Simulation summary

Ba(IO3)2·H2O (space group C2/c); HSE06+D3; conventional cell volume 696.0 Å³; number of atoms in the cell 48
Cd8Si8Sb15S (space group C2); HSEsol; conventional cell volume (64 atoms) 1853 Å³